Simulation summary

[r²SCAN] Hf2TaN4 (Fd-3m, #227): plasma frequency ωp = 3.55 eV, Fermi-surface rms average of vF = 3.80 ×10⁵ m/s, bulk resistivity × electron mean free path = 18.2 ×10⁻¹⁶ Ω m²
[BEEF-vdW] alpha-PbO2 (Pbcn, #60), ε_[100] = -1.6%, uniaxial: energy difference ΔE with respect to the unstrained lattice = 0.847 meV per atom, tension-positive uniaxial stress = -1.154 GPa
[r2SCAN with spin–orbit coupling] BaMgSi (P4/nmm, #129), electron carriers (remark: The undoped crystal's own electrons and holes change the coefficient by 10 μV/K or more up to 10²⁰ per cm³ at 300 K, up to 10²⁰ at 600 K and up to 10²⁰ at 900 K, and the second set's often at heavier doping and lower temperature too. Those values, of which some even have their sign reversed, hang on the overlap, and on giving electrons and holes the same relaxation time. r2SCAN can close a real gap. HSE06 gives these bands no gap): thermoelectric power (TEP) at 300 K with doping of 1e+18 per cubic centimetre = 11 μV/K, thermoelectric power (TEP) at 300 K with doping of 1e+19 per cubic centimetre = 11 μV/K, thermoelectric power (TEP) at 300 K with doping of 1e+20 per cubic centimetre = 8 μV/K, thermoelectric power (TEP) at 300 K with doping of 1e+21 per cubic centimetre = -16 μV/K
[r2SCAN and HSE06] Ca2LaRuO6 (Pc, #7): 11 component of the elastic stiffness tensor in Voigt notation = 221 GPa, 12 component of the elastic stiffness tensor in Voigt notation = 124 GPa, 13 component of the elastic stiffness tensor in Voigt notation = 90.4 GPa, 22 component of the elastic stiffness tensor in Voigt notation = 225 GPa, 23 component of the elastic stiffness tensor in Voigt notation = 84.4 GPa, 33 component of the elastic stiffness tensor in Voigt notation = 231 GPa